Calculated properties

Within r²SCAN, double perovskite OsScCa₂O₆ is found to have an unsigned quadrupole coupling constant (QCC) of Sc of 3.77 MHz and a highest NQR transition frequency for Sc of 0.797 MHz. GdInO3 in Pnma was studied in r²SCAN, where its unsigned quadrupole coupling constant (QCC) of In equals 75.1 MHz and its highest NQR transition frequency for In equals 11.9 MHz. C₁₄H₈Br₂S₂ in C2/c, No. 15 was studied in r2SCAN+rVV10, where its unsigned quadrupole coupling constant (QCC) of Br equals 550 MHz and its highest NQR transition frequency for Br equals 275 MHz. Within r2SCAN+rVV10, CeSrRb₂Br₈ in P2/m, No. 10 is found to have an unsigned quadrupole coupling constant (QCC) of Sr of 61.4 MHz and a highest NQR transition frequency for Sr of 9.94 MHz. Within r²SCAN, TiHf₄N₄ in I4/m, No. 87 is found to have an unsigned quadrupole coupling constant (QCC) of Ti of 2.79 MHz, a highest NQR transition frequency for Ti of 0.598 MHz, a principal component of the electric field gradient at the nitrogen site of -0.59 ×10²¹ V/m², a quadrupole asymmetry parameter for nitrogen of 0.25, an unsigned quadrupole coupling constant (QCC) of N of 0.290 MHz and a highest NQR transition frequency for N of 0.236 MHz. InZr₂HfC in P4/mmm, No. 123 was studied in r²SCAN, where its unsigned quadrupole coupling constant (QCC) of Zr equals 96.4 MHz, its highest NQR transition frequency for Zr equals 28.9 MHz, its principal component of the electric field gradient at the indium site equals -1.38 ×10²¹ V/m², its quadrupole asymmetry parameter for indium equals 0.00, its unsigned quadrupole coupling constant (QCC) of In equals 25.8 MHz and its highest NQR transition frequency for In equals 4.30 MHz. Within r²SCAN, BaSrO2 in R-3m is found to have an unsigned quadrupole coupling constant (QCC) of Sr of 20.1 MHz, a highest NQR transition frequency for Sr of 3.35 MHz, a principal component of the electric field gradient at the oxygen site of -0.079 ×10²¹ V/m², a quadrupole asymmetry parameter for oxygen of 0.00, an unsigned quadrupole coupling constant (QCC) of O of 0.049 MHz and a highest NQR transition frequency for O of 0.015 MHz. Within r2SCAN+U, Al₂Mn₃Si₃O₁₂ in Ia3̄d, No. 230 is found to have an unsigned quadrupole coupling constant (QCC) of O of 3.56 MHz and a highest NQR transition frequency for O of 1.05 MHz. MnCaTlBr₆ in P3̄, No. 147 was studied in r2SCAN+U+rVV10, where its unsigned quadrupole coupling constant (QCC) of Mn equals 13.5 MHz and its highest NQR transition frequency for Mn equals 4.04 MHz. Within r2SCAN+rVV10, ScCsGeTe₃ in P2₁/m, No. 11 is found to have an unsigned quadrupole coupling constant (QCC) of Sc of 3.69 MHz, a highest NQR transition frequency for Sc of 0.745 MHz, a principal component of the electric field gradient at the germanium site of -6.21 ×10²¹ V/m², a quadrupole asymmetry parameter for germanium of 0.43, an unsigned quadrupole coupling constant (QCC) of Ge of 29.4 MHz and a highest NQR transition frequency for Ge of 4.83 MHz. Sr2ErCu2GaO7 in Ima2 was studied in r2SCAN+U, where its unsigned quadrupole coupling constant (QCC) of Cu equals 49.2 MHz, its highest NQR transition frequency for Cu equals 24.6 MHz, its principal component of the electric field gradient at the gallium site equals -9.31 ×10²¹ V/m², its quadrupole asymmetry parameter for gallium equals 0.22, its unsigned quadrupole coupling constant (QCC) of Ga equals 38.5 MHz and its highest NQR transition frequency for Ga equals 19.4 MHz. CdCuCsO₂ in P2/c, No. 13 was studied in r²SCAN, where its unsigned quadrupole coupling constant (QCC) of Cu equals 53.1 MHz, its highest NQR transition frequency for Cu equals 26.8 MHz, its principal component of the electric field gradient at the cadmium site equals -9.62 ×10²¹ V/m², its quadrupole asymmetry parameter for cadmium equals 0.01, its principal component of the electric field gradient at the oxygen site equals -2.00 ×10²¹ V/m² and its quadrupole asymmetry parameter for oxygen equals 0.86. W₂NiLi₂O₈ in P1̄, No. 2 was studied in r2SCAN+U, where its unsigned quadrupole coupling constant (QCC) of Ni equals 9.74 MHz, its highest NQR transition frequency for Ni equals 5.39 MHz, its principal component of the electric field gradient at the tungsten site equals 23.1 ×10²¹ V/m² and its quadrupole asymmetry parameter for tungsten equals 0.49. Within r2SCAN+U, Cu₂AsO₄Cl in P2₁/m, No. 11 is found to have an unsigned quadrupole coupling constant (QCC) of Cl of 14.1 MHz and a highest NQR transition frequency for Cl of 7.51 MHz. MgAsS₃ in C2/m, No. 12 was studied in r2SCAN+rVV10, where its unsigned quadrupole coupling constant (QCC) of As equals 10.6 MHz and its highest NQR transition frequency for As equals 5.46 MHz. Within r²SCAN, Zn₂Cu₃La₂ in C2/m, No. 12 is found to have an unsigned quadrupole coupling constant (QCC) of Zn of 16.4 MHz and a highest NQR transition frequency for Zn of 4.61 MHz. Within r2SCAN+rVV10, Hf₂MgRb₂Se₆ in C2/m, No. 12 is found to have an unsigned quadrupole coupling constant (QCC) of Mg of 0.671 MHz, a highest NQR transition frequency for Mg of 0.195 MHz, a principal component of the electric field gradient at the hafnium site of -1.68 ×10²¹ V/m², a quadrupole asymmetry parameter for hafnium of 0.35, an unsigned quadrupole coupling constant (QCC) of Hf of 137 MHz and a highest NQR transition frequency for Hf of 29.0 MHz. VTiGeN in P3̄m1, No. 164 was studied in r²SCAN, where its unsigned quadrupole coupling constant (QCC) of V equals 0.413 MHz, its highest NQR transition frequency for V equals 0.089 MHz, its principal component of the electric field gradient at the germanium site equals -18.9 ×10²¹ V/m², its quadrupole asymmetry parameter for germanium equals 0.00, its unsigned quadrupole coupling constant (QCC) of Ge equals 89.6 MHz and its highest NQR transition frequency for Ge equals 14.9 MHz. Within r²SCAN, WInScO₆ in P3̄1c, No. 163 is found to have an unsigned quadrupole coupling constant (QCC) of In of 16.5 MHz, a highest NQR transition frequency for In of 2.76 MHz, a principal component of the electric field gradient at the tungsten site of 7.94 ×10²¹ V/m², a quadrupole asymmetry parameter for tungsten of 0.00, a principal component of the electric field gradient at the oxygen site of 4.62 ×10²¹ V/m² and a quadrupole asymmetry parameter for oxygen of 0.49. Within r2SCAN+rVV10, USc₂Rb₂Te₆ in C2/m, No. 12 is found to have an unsigned quadrupole coupling constant (QCC) of Sc of 1.81 MHz and a highest NQR transition frequency for Sc of 0.387 MHz. Within r²SCAN, Y2Zn6In in P-3m1 is found to have an unsigned quadrupole coupling constant (QCC) of In of 76.1 MHz and a highest NQR transition frequency for In of 12.7 MHz. Within r2SCAN+rVV10, TcI₃Cl in C2/m, No. 12 is found to have an unsigned quadrupole coupling constant (QCC) of Cl of 28.2 MHz and a highest NQR transition frequency for Cl of 14.1 MHz. ReNa₂Cl₆ in R3̄, No. 148 was studied in r2SCAN+rVV10, where its unsigned quadrupole coupling constant (QCC) of Re equals 10.6 MHz, its highest NQR transition frequency for Re equals 2.82 MHz, its principal component of the electric field gradient at the chlorine site equals 14.3 ×10²¹ V/m², its quadrupole asymmetry parameter for chlorine equals 0.02, its unsigned quadrupole coupling constant (QCC) of Cl equals 28.2 MHz and its highest NQR transition frequency for Cl equals 14.1 MHz. Cu₄NbTi in Immm, No. 71 was studied in r²SCAN, where its unsigned quadrupole coupling constant (QCC) of Nb equals 74.0 MHz, its highest NQR transition frequency for Nb equals 12.3 MHz, its principal component of the electric field gradient at the copper site equals 3.29 ×10²¹ V/m², its quadrupole asymmetry parameter for copper equals 0.01, its unsigned quadrupole coupling constant (QCC) of Cu equals 17.5 MHz and its highest NQR transition frequency for Cu equals 8.75 MHz. Within r2SCAN+rVV10, InK₂RbBr₄ in P2/m, No. 10 is found to have an unsigned quadrupole coupling constant (QCC) of In of 10.3 MHz and a highest NQR transition frequency for In of 1.71 MHz. Zn₄MgCa₂Ba in R3̄m, No. 166 was studied in r²SCAN, where its unsigned quadrupole coupling constant (QCC) of Ca equals 2.48 MHz, its highest NQR transition frequency for Ca equals 0.532 MHz, its principal component of the electric field gradient at the magnesium site equals -0.29 ×10²¹ V/m², its quadrupole asymmetry parameter for magnesium equals 0.00, its unsigned quadrupole coupling constant (QCC) of Mg equals 1.40 MHz and its highest NQR transition frequency for Mg equals 0.420 MHz. GaMoVC in P6₃mc, No. 186 was studied in r²SCAN, where its unsigned quadrupole coupling constant (QCC) of Mo equals 0.842 MHz, its highest NQR transition frequency for Mo equals 0.253 MHz, its principal component of the electric field gradient at the gallium site equals -12.6 ×10²¹ V/m², its quadrupole asymmetry parameter for gallium equals 0.00, its unsigned quadrupole coupling constant (QCC) of Ga equals 52.2 MHz and its highest NQR transition frequency for Ga equals 26.1 MHz. Rb₈I₃BrCl₄ in R3̄m, No. 166 was studied in r2SCAN+rVV10, where its unsigned quadrupole coupling constant (QCC) of Br equals 19.7 MHz and its highest NQR transition frequency for Br equals 9.86 MHz. Within r²SCAN, LiLaGeO4 in Pbcn is found to have an unsigned quadrupole coupling constant (QCC) of La of 39.1 MHz, a highest NQR transition frequency for La of 8.36 MHz, a principal component of the electric field gradient at the germanium site of -5.38 ×10²¹ V/m², a quadrupole asymmetry parameter for germanium of 0.03, an unsigned quadrupole coupling constant (QCC) of Ge of 25.5 MHz and a highest NQR transition frequency for Ge of 4.25 MHz. Within r2SCAN+rVV10, CsAuS2 in P4/mbm is found to have an unsigned quadrupole coupling constant (QCC) of S of 29.6 MHz and a highest NQR transition frequency for S of 14.9 MHz. AlIn₂Sr₈ in Immm, No. 71 was studied in r²SCAN, where its unsigned quadrupole coupling constant (QCC) of Al equals 3.80 MHz and its highest NQR transition frequency for Al equals 1.10 MHz. Within r2SCAN+rVV10, InCdKBr₆ in P3̄1c, No. 163 is found to have an unsigned quadrupole coupling constant (QCC) of Br of 163 MHz and a highest NQR transition frequency for Br of 90.9 MHz.